Computed values

RuNiLaRaO6 (space group I-4, #82) by r2SCAN+U → ΔE_hull 44 meV per atom, crystallographic density Dx 8.00 g/cm³, formation energy per atom including spin-orbit coupling -2.291 eV per atom
Ba3AlB3O9 (space group R-3, #148) by r2SCAN → ΔE_hull 2 meV per atom, crystal binding energy relative to isolated atoms 6.40 eV per atom, crystallographic density Dx 4.96 g/cm³
C5H9NO6P2S (space group P-1) by r2SCAN+rVV10 → ΔE_hull 131 meV per atom, crystal binding energy relative to isolated atoms 4.65 eV per atom, crystallographic density Dx 1.98 g/cm³
Co2Tl2KF7 (space group C2, #5) by r2SCAN+U → ΔE_hull 0.0 meV per atom, crystallographic density Dx 6.31 g/cm³, formation energy per atom including spin-orbit coupling -2.328 eV per atom
GaInSe3 (space group Cmc2_1, #36) by r2SCAN+rVV10 → ΔE_hull 0.0 meV per atom, crystal binding energy relative to isolated atoms 3.45 eV per atom, crystallographic density Dx 5.46 g/cm³
AcCs2IO6 (space group R-3m, #166) by r2SCAN → ΔE_hull 28 meV per atom, crystal binding energy relative to isolated atoms 4.08 eV per atom, crystallographic density Dx 6.11 g/cm³, formation energy per atom including spin-orbit coupling -1.750 eV per atom
SrCuC2O6 (space group P-1, #2) by r2SCAN+U → ΔE_hull 21 meV per atom, crystallographic density Dx 3.83 g/cm³
HgNaBF4 (space group C2/m, #12) by r2SCAN → ΔE_hull 76 meV per atom, crystal binding energy relative to isolated atoms 4.25 eV per atom, crystallographic density Dx 4.71 g/cm³, formation energy per atom including spin-orbit coupling -2.638 eV per atom